Simulation summary

We ran r²SCAN on CaCu5V2O12 (Pn-3, No. 201) and found that its volume of the unit cell (Z = 2) is 384.0 Å³. We ran r²SCAN on neodymium arsenate (P2_1/c, No. 14) and found that its unit cell volume (24 atoms) is 319.4 Å³. We ran GGA-PBE on ScAlBN3 (P3m1, No. 156) and found that its unit cell volume is 125.1 Å³, its number of formula units Z is 2 and its volume per atom is 10.43 Å³. We ran GGA-PBEsol on SnSi2Ge3 (P3m1, No. 156) and found that its volume of the conventional unit cell (6 atoms) is 141.3 Å³. We ran MACE-MPA-0 (machine-learned potential) on Al2PbSnO6 (P4/mmm, No. 123) and found that its volume of the unit cell is 142.5 Å³ and its number of formula units Z is 1. We ran GGA-PBE on WMoSi4 (Cmme) and found that its cell volume is 327.9 Å³ and its number of formula units Z is 4. We ran PBE+U on EuFe4Ge2 (P4_2/mnm, No. 136) and found that its unit cell volume is 221.1 Å³ and its number of formula units Z is 2. We ran r²SCAN on KBaMn4P4 (Cmmm, No. 65) and found that its volume of the unit cell is 420.4 Å³ and its number of atoms in the cell is 20. When β-yttrium borohydride is calculated with r2SCANh, the cell volume is 1326 Å³, the number of atoms in the cell is 128 and the volume per atom is 10.36 Å³. We ran rev-vdW-DF2 on rocksalt yttrium nitride (Fm-3m, No. 225) and found that its cell volume is 116.5 Å³ and its number of formula units Z is 4. We ran r2SCAN+U on CuNbO3F (P-1) and found that its volume of the unit cell (Z = 2) is 150.0 Å³. We ran r²SCAN on Y3Ru2Zn (P4/mmm, No. 123) and found that its conventional cell volume is 124.0 Å³ and its number of formula units Z is 1.